Computed values

## Zr6PdIn intermetallic in #139
DFT-r2SCAN results
In 5p orbital occupancy per atom: 2.4
DOS-weighted average of E − E_F over occupied In 5p states: -2.62 eV

## SrBiF5 in Pbcm
DFT-r2SCAN results
Bi 6s orbital occupancy per atom: 1.8
centre of gravity of the occupied Bi 6s states with respect to the top of the valence band: -6.55 eV
Bi 6p orbital occupancy per atom: 1.0
centre of gravity of the occupied Bi 6p states with respect to the top of the valence band: -2.81 eV
F 2p orbital occupancy per atom: 5.7
centre of gravity of the occupied F 2p states with respect to the top of the valence band: -1.71 eV

## Sc4PdAgZn2 intermetallic in #166
DFT-r2SCAN results
Zn 3d orbital occupancy per atom: 9.9
DOS-weighted average of E − E_F over occupied Zn 3d states: -7.32 eV

## ordered ZrPdCuIn0.5Ga0.5 in #115
DFT-r2SCAN results
Ga 4p orbital occupancy per atom: 2.6
DOS-weighted average of E − E_F over occupied Ga 4p states: -3.01 eV

## Ba3Sc2F12 (barium scandium fluoride) in #127
DFT-r2SCAN results
Ba 5p orbital occupancy per atom: 5.9
centre of gravity of the occupied Ba 5p states with respect to the top of the valence band: -8.52 eV
Sc 3d orbital occupancy per atom: 1.0
centre of gravity of the occupied Sc 3d states with respect to the top of the valence band: -2.30 eV
F 2p orbital occupancy per atom: 5.7
centre of gravity of the occupied F 2p states with respect to the top of the valence band: -1.53 eV

## YSc2Ga4 in I4/mmm
DFT-r2SCAN results
Y 4d orbital occupancy per atom: 2.0
DOS-weighted average of E − E_F over occupied Y 4d states: -1.93 eV
Sc 3d orbital occupancy per atom: 1.9
DOS-weighted average of E − E_F over occupied Sc 3d states: -1.78 eV
Ga 4s orbital occupancy per atom: 1.1
DOS-weighted average of E − E_F over occupied Ga 4s states: -6.53 eV

## CuZn2AlSe4 in I-42m
DFT-r2SCAN results
Cu 3d orbital occupancy per atom: 9.8
centre of gravity of the occupied Cu 3d states with respect to the top of the valence band: -1.27 eV
Zn 3d orbital occupancy per atom: 10
centre of gravity of the occupied Zn 3d states with respect to the top of the valence band: -7.09 eV
Al 3p orbital occupancy per atom: 1.7
Se 4p orbital occupancy per atom: 5.0

## NdSbO4 (neodymium orthoantimonate) in #14
DFT-r2SCAN results
Nd 5d orbital occupancy per atom: 1.1
centre of gravity of the occupied Nd 5d states with respect to the top of the valence band: -2.18 eV
Sb 5s orbital occupancy per atom: 0.7
centre of gravity of the occupied Sb 5s states with respect to the top of the valence band: -7.76 eV
Sb 5p orbital occupancy per atom: 1.1
centre of gravity of the occupied Sb 5p states with respect to the top of the valence band: -4.28 eV

## CePd3In2 intermetallic in #62
DFT-r2SCAN results
Ce 5d orbital occupancy per atom: 2.1
DOS-weighted average of E − E_F over occupied Ce 5d states: -2.72 eV
Ce 4f orbital occupancy per atom: 1.2
DOS-weighted average of E − E_F over occupied Ce 4f states: -0.40 eV
Pd 4d orbital occupancy per atom: 9.3
DOS-weighted average of E − E_F over occupied Pd 4d states: -3.16 eV

## Cs3Pb2Cl7 (cesium lead chloride) in #139
r2SCAN+rVV10 results
Cs 5p orbital occupancy per atom: 6.0
centre of gravity of the occupied Cs 5p states with respect to the top of the valence band: -7.89 eV
Pb 6s orbital occupancy per atom: 1.9
centre of gravity of the occupied Pb 6s states with respect to the top of the valence band: -6.57 eV
Pb 6p orbital occupancy per atom: 1.3
Cl 3p orbital occupancy per atom: 5.6

## YAuAl3 intermetallic in #107
DFT-r2SCAN results
Y 4d orbital occupancy per atom: 2.1
DOS-weighted average of E − E_F over occupied Y 4d states: -2.30 eV
Au 5d orbital occupancy per atom: 9.5
DOS-weighted average of E − E_F over occupied Au 5d states: -5.99 eV
Al 3p orbital occupancy per atom: 2.3
DOS-weighted average of E − E_F over occupied Al 3p states: -3.52 eV

## CsNaPtBi2 intermetallic in #63
r2SCAN+rVV10 results
Bi 6p orbital occupancy per atom: 3.7
centre of gravity of the occupied Bi 6p states with respect to the top of the valence band: -2.19 eV

## Ti6Pd5Sb in Cmmm
DFT-r2SCAN results
Sb 5p orbital occupancy per atom: 3.7
DOS-weighted average of E − E_F over occupied Sb 5p states: -4.30 eV

## Cs2CdO2 in C2/m
r2SCAN+rVV10 results
Cs 5p orbital occupancy per atom: 5.9
centre of gravity of the occupied Cs 5p states with respect to the top of the valence band: -7.92 eV
Cd 4d orbital occupancy per atom: 9.9
centre of gravity of the occupied Cd 4d states with respect to the top of the valence band: -7.27 eV
O 2p orbital occupancy per atom: 5.3
centre of gravity of the occupied O 2p states with respect to the top of the valence band: -1.12 eV

## LaAuGe (lanthanum gold germanide) in #186
DFT-r2SCAN results
Ge 4s orbital occupancy per atom: 1.4
DOS-weighted average of E − E_F over occupied Ge 4s states: -8.77 eV
Ge 4p orbital occupancy per atom: 3.2
DOS-weighted average of E − E_F over occupied Ge 4p states: -2.60 eV

## Zr2CoAs in P21/m
DFT-r2SCAN results
Zr 4d orbital occupancy per atom: 3.1
DOS-weighted average of E − E_F over occupied Zr 4d states: -2.08 eV
Co 3d orbital occupancy per atom: 7.8
DOS-weighted average of E − E_F over occupied Co 3d states: -2.01 eV
As 4s orbital occupancy per atom: 1.5
DOS-weighted average of E − E_F over occupied As 4s states: -11.96 eV

## Ba5ZrN4F2 in #38
DFT-r2SCAN results
Ba 5p orbital occupancy per atom: 5.9
centre of gravity of the occupied Ba 5p states with respect to the top of the valence band: -12.76 eV
Zr 4d orbital occupancy per atom: 2.5
centre of gravity of the occupied Zr 4d states with respect to the top of the valence band: -1.78 eV
N 2p orbital occupancy per atom: 4.5
centre of gravity of the occupied N 2p states with respect to the top of the valence band: -1.17 eV

## Y2AuGe in Amm2
DFT-r2SCAN results
Ge 4p orbital occupancy per atom: 3.4
DOS-weighted average of E − E_F over occupied Ge 4p states: -2.23 eV

## BiNiNpO6 (bismuth nickel neptunium oxide) in #163
r2SCAN+U results
Bi 6s orbital occupancy per atom: 1.8
centre of gravity of the occupied Bi 6s states with respect to the top of the valence band: -8.36 eV
Bi 6p orbital occupancy per atom: 1.1
centre of gravity of the occupied Bi 6p states with respect to the top of the valence band: -4.37 eV
Ni 3d orbital occupancy per atom: 8.2
centre of gravity of the occupied Ni 3d states with respect to the top of the valence band: -3.10 eV

## Mg6GaGe2 in Immm
DFT-r2SCAN results
Ga 4s orbital occupancy per atom: 1.6
DOS-weighted average of E − E_F over occupied Ga 4s states: -6.33 eV
Ga 4p orbital occupancy per atom: 4.0
DOS-weighted average of E − E_F over occupied Ga 4p states: -1.66 eV
Ge 4s orbital occupancy per atom: 1.7
DOS-weighted average of E − E_F over occupied Ge 4s states: -8.46 eV

## Ni5Pd intermetallic in #59
DFT-r2SCAN results
Ni 3d orbital occupancy per atom: 8.8
DOS-weighted average of E − E_F over occupied Ni 3d states: -2.28 eV
Pd 4d orbital occupancy per atom: 9.3
DOS-weighted average of E − E_F over occupied Pd 4d states: -3.80 eV

## HfZr2Co intermetallic in #63
DFT-r2SCAN results
Hf 5d orbital occupancy per atom: 3.0
DOS-weighted average of E − E_F over occupied Hf 5d states: -1.71 eV
Zr 4d orbital occupancy per atom: 3.2
DOS-weighted average of E − E_F over occupied Zr 4d states: -1.65 eV
Co 3d orbital occupancy per atom: 7.8
DOS-weighted average of E − E_F over occupied Co 3d states: -2.18 eV

## HgZnTe2 in Pmn21
r2SCAN+rVV10 results
Hg 5d orbital occupancy per atom: 10
centre of gravity of the occupied Hg 5d states with respect to the top of the valence band: -7.04 eV
Zn 3d orbital occupancy per atom: 10
centre of gravity of the occupied Zn 3d states with respect to the top of the valence band: -7.19 eV
Te 5s orbital occupancy per atom: 1.9
centre of gravity of the occupied Te 5s states with respect to the top of the valence band: -11.38 eV

## ZrRh4Zn2Sn in P4/mmm
DFT-r2SCAN results
Sn 5s orbital occupancy per atom: 1.3
DOS-weighted average of E − E_F over occupied Sn 5s states: -9.02 eV
Sn 5p orbital occupancy per atom: 2.9
DOS-weighted average of E − E_F over occupied Sn 5p states: -4.53 eV

## WMo2Te2Se4 in P3m1
r2SCAN+rVV10 results
Te 5p orbital occupancy per atom: 4.0
centre of gravity of the occupied Te 5p states with respect to the top of the valence band: -3.18 eV
Se 4p orbital occupancy per atom: 4.2
centre of gravity of the occupied Se 4p states with respect to the top of the valence band: -3.83 eV

## Y4PdGa12 intermetallic in #229
DFT-r2SCAN results
Ga 4p orbital occupancy per atom: 2.0
DOS-weighted average of E − E_F over occupied Ga 4p states: -3.43 eV

## Fe2Ni5Pt4 in C2/m
DFT-r2SCAN results
Fe 3d orbital occupancy per atom: 6.5
DOS-weighted average of E − E_F over occupied Fe 3d states: -3.62 eV
Ni 3d orbital occupancy per atom: 8.8
DOS-weighted average of E − E_F over occupied Ni 3d states: -2.12 eV
Pt 5d orbital occupancy per atom: 9.0
DOS-weighted average of E − E_F over occupied Pt 5d states: -3.83 eV

## Ag2MnSnS4 (silver manganese tin sulfide) in #121
DFT-r2SCAN results
Ag 4d orbital occupancy per atom: 9.8
centre of gravity of the occupied Ag 4d states with respect to the top of the valence band: -3.08 eV
Mn 3d orbital occupancy per atom: 5.3
centre of gravity of the occupied Mn 3d states with respect to the top of the valence band: -2.75 eV
Sn 5s orbital occupancy per atom: 1.2
centre of gravity of the occupied Sn 5s states with respect to the top of the valence band: -8.86 eV

## Bi4As3Se in Pm
r2SCAN+rVV10 results
Bi 6s orbital occupancy per atom: 1.9
DOS-weighted average of E − E_F over occupied Bi 6s states: -11.30 eV
Bi 6p orbital occupancy per atom: 2.6
As 4s orbital occupancy per atom: 1.8
DOS-weighted average of E − E_F over occupied As 4s states: -11.04 eV
As 4p orbital occupancy per atom: 3.6

## MgRhPtIn intermetallic in #216
DFT-r2SCAN results
In 5p orbital occupancy per atom: 2.4
DOS-weighted average of E − E_F over occupied In 5p states: -4.06 eV

## Ni2VTeSe2 in #11
r2SCAN+rVV10 results
Te 5p orbital occupancy per atom: 4.3
DOS-weighted average of E − E_F over occupied Te 5p states: -3.58 eV
Se 4p orbital occupancy per atom: 4.5
DOS-weighted average of E − E_F over occupied Se 4p states: -3.88 eV

## Cs2CdNp2S6 (cesium cadmium neptunium sulfide) in #12
r2SCAN+rVV10 results
Cs 5p orbital occupancy per atom: 6.0
centre of gravity of the occupied Cs 5p states with respect to the top of the valence band: -8.26 eV
Cd 4d orbital occupancy per atom: 10
centre of gravity of the occupied Cd 4d states with respect to the top of the valence band: -7.83 eV
Np 6d orbital occupancy per atom: 2.3
Np 5f orbital occupancy per atom: 3.9